r2SCAN run on SrY4Mg5 in P4/mmm finished: field gradient Vzz (Sr) = -4.68 ×10²¹ V/m², field gradient's asymmetry (Sr) = 0.00, quadrupole coupling size (Sr) = 34.5 MHz, highest NQR line (Sr) = 5.75 MHz
AM05 run on Cd3HgSe2Te2 in P3m1 finished: volume = 31.7 Å³/atom
r2SCAN with HSE06 band edges run on Sr2PO3N in Pnma, Cl(O) center, site 8d at 0.23 0.53 0.33, in the growth that favours it most (remark: further charges may be stable) finished: formation energy with Fermi level in mid gap = 3.37 eV
HSE06 run on C8H5BrO4 in P-1 finished: calculated band gap = 4.06 eV
r2SCAN run on L10 NiPt in P4/mmm, Va(Ni)^{×} center finished: change of the net moment by a vacancy = -0.61 μB
r2SCAN+U run on vanadium(III) oxyfluoride in Fdd2 finished: bulk modulus = 183 GPa
r2SCAN run on Sr2CuRhO6 in I4/m finished: energy of formation = -1.73 eV/atom
r2SCAN+rVV10 run on TlCaLaCl6 in P-31c finished: calculated least direct gap = 4.25 eV, calculated band gap with spin-orbit coupling = 4.15 eV
r2SCAN run on half-Heusler DyPtSb finished: electrons per atom (filled shells, Dy 5d) = 2.2, band centre from the valence band top (filled shells, Dy 5d) = -3.08 eV, electrons per atom (filled shells, Pt 5d) = 9.0, band centre from the valence band top (filled shells, Pt 5d) = -3.85 eV, electrons per atom (filled shells, Sb 5s) = 1.5, band centre from the valence band top (filled shells, Sb 5s) = -10.18 eV
r2SCAN run on Au8GeSb2 in C2/m finished: width of hyperbolic range = 0.00 eV, mean interband ε2 from 800 to 2500 nm = 72
r2SCAN+rVV10 run on Cs6MoP4 in P63mc finished: nearest neighbours (Mo–P) = 2.30 Å, nearest neighbours (Cs–P) = 3.47 Å
r2SCAN run on Ba2Y2Ge4O13 in C2/c finished: mean electron mass = 0.45 m_e
r2SCAN run on TaCoIrZn in F-43m finished: shear modulus = 83.8 GPa, Young's modulus = 224 GPa, Poisson ratio = 0.34, density = 14.7 g/cm³, hydrostatic bulk modulus = 231 GPa, universal anisotropy index = 1.4
r2SCAN run on YbTiSbO6 in P312 finished: hole mass (in the ab plane) = 9.9 m_e, hole mass (along c) = 9.2 m_e
r2SCAN + spin-orbit coupling run on Sr2Bi2O2Te3 in C2/m (remark: The undoped crystal's own electrons and holes change the coefficient by 10 μV/K or more up to 10¹⁹ per cm³ at 900 K, and the second set's often at heavier doping and lower temperature too. Those values hang on the gap, and on giving electrons and holes the same relaxation time. r2SCAN usually makes a gap too narrow. HSE06 gives these bands a gap of 0.84 eV) finished: undoped conductivity over relaxation time (best conducting, 600 K) = 0.015 ×10¹⁸ per Ω m s, undoped conductivity over relaxation time (best conducting, 900 K) = 0.30 ×10¹⁸ per Ω m s, undoped conductivity over relaxation time (second, 600 K) = 0.012 ×10¹⁸ per Ω m s, undoped conductivity over relaxation time (second, 900 K) = 0.25 ×10¹⁸ per Ω m s, undoped conductivity over relaxation time (third, 600 K) = 0.0019 ×10¹⁸ per Ω m s
PBEsol+D3(BJ) run on KIn5S8 in C2/m, Va(In)^{×} center (site 3 of 3), 28-atom cell (remark: doubtful: the cell, or its vacuum, may be too small for this result) finished: largest spin moment on one atom = 0.393 μB
HSE06 run on Tl2Te3O7 in P-1 finished: net moment = 0.00 μB/atom
MACE-MPA-0 (machine-learned potential) run on MoFe2Pt3 in P4/mmm finished: shear modulus (Hill average) = 108.7 GPa, Young's modulus (Hill average) = 281.9 GPa, elastic constant C11 = 426.8 GPa, elastic constant C12 = 123.1 GPa, elastic constant C13 = 165.2 GPa, elastic constant C33 = 321.9 GPa
r2SCAN run on CuAu-I-type platinum manganese finished: highest phonon frequency = 267 cm-1, mean phonon frequency = 157 cm-1, Debye temperature of the mean phonon frequency = 301 K, widest phonon gap = 0 cm-1, zero point energy = 29.2 meV/atom, isochoric specific heat at 298 K = 0.189 J/(g K)
r2SCAN+rVV10 run on P-4m2 Ga2AsP(100) [zincblende (110)] on F-43m BeTe(110) finished: work of separation = 1.57 J/m², shortest distance across = 2.15 Å, interface dipole = 0.12 eV
r2SCAN with HSE06 band edges run on CdZn3S4 in P-43m, Zn(Cd) center, in the growth that favours it most (remark: Its formation energy is below zero at every Fermi level, so either the crystal takes up this defect in bulk, or a competing phase that would limit it isn't listed) finished: formation energy with Fermi level in mid gap = -0.14 eV
r2SCAN run on SrSc4Si5O17 in P21/m finished: field gradient Vzz (Sr) = 6.40 ×10²¹ V/m², field gradient's asymmetry (Sr) = 0.72, quadrupole coupling size (Sr) = 47.2 MHz, highest NQR line (Sr) = 7.52 MHz
r2SCAN + spin-orbit coupling run on CaPb2UO6 in P21/c, n-type conduction (remark: The undoped crystal's own electrons and holes change the coefficient by 10 μV/K or more up to 10¹⁸ per cm³ at 900 K, and the second set's often at heavier doping and lower temperature too. Those values hang on the gap, and on giving electrons and holes the same relaxation time. r2SCAN usually makes a gap too narrow. HSE06 gives these bands a gap of 3.03 eV; The electrons are so heavy that they may hop rather than move in bands, which the calculation assumes) finished: Seebeck coefficient at 900 K (doping 1e+18 per cm³) = -758 μV/K, Seebeck coefficient at 900 K (doping 1e+19 per cm³) = -625 μV/K, Seebeck coefficient at 900 K (doping 1e+20 per cm³) = -426 μV/K, Seebeck coefficient at 900 K (doping 1e+21 per cm³) = -223 μV/K
r2SCAN+U run on AgFeF4 in Pmna (remark: has imaginary modes) finished: most imaginary phonon frequency = -62 cm-1, highest phonon frequency = 625 cm-1, highest longitudinal phonon frequency at gamma = 624 cm-1
r2SCAN + spin-orbit coupling run on AgHg2InSe4 in Cm, holes (remark: The undoped crystal's own electrons and holes change the coefficient by 10 μV/K or more up to 10¹⁹ per cm³ at 300 K, up to 10²⁰ at 600 K and up to 10²⁰ at 900 K, and the second set's often at heavier doping and lower temperature too. Those values, of which some even have their sign reversed, hang on the gap, and on giving electrons and holes the same relaxation time. r2SCAN usually makes a gap too narrow. HSE06 gives these bands a gap of 0.23 eV) finished: Seebeck coefficient at 600 K (doping 1e+18 per cm³) = -32 μV/K, Seebeck coefficient at 600 K (doping 1e+19 per cm³) = 8 μV/K, Seebeck coefficient at 600 K (doping 1e+20 per cm³) = 154 μV/K, Seebeck coefficient at 600 K (doping 1e+21 per cm³) = 63 μV/K
r2SCAN run on ErMnNi4 in F-43m finished: interband ε2 (0.5 eV) = 66, interband ε2 (0.75 eV) = 60, interband ε2 (1 eV) = 62, interband ε2 (1.25 eV) = 39, interband ε2 (1.5 eV) = 37, interband ε2 (2 eV) = 22
HSEsol run on MnHg3Se4 in P-43m finished: net moment = 0.62 μB/atom
r2SCAN run on CoSeS in Pmn21 finished: shear modulus = 56.3 GPa, Young's modulus = 144 GPa, Poisson ratio = 0.28, density = 5.92 g/cm³, hydrostatic bulk modulus = 108 GPa, universal anisotropy index = 0.39
HSE06+BSE run on LaFClI in R3m, -0.75% biaxial strain in the (0001) plane (remark: doubtful) finished: binding energy of the lowest direct exciton = 0.875 eV, energy of the lowest bright exciton = 3.269 eV, refractive index at 589 nm with excitons = 2.106
r2SCAN run on Cd2HgZnTe4 in R3m, Ga substituting for Hg, 1 in 4 finished: lattice constant a = 4.565 Å, lattice constant c = 44.63 Å, mean distance from the doped site to its 4 nearest neighbours = 2.718 Å, change in volume per atom = -0.089 %
r2SCAN+rVV10 with HSE06 band edges run on hexagonal WSe2(0001)/rhombohedral GeTe(11-20) junction finished: conduction offset (film less substrate) = 0.33 eV
r2SCAN+rVV10 run on AgHgI in Pm finished: calculated band gap = 0.79 eV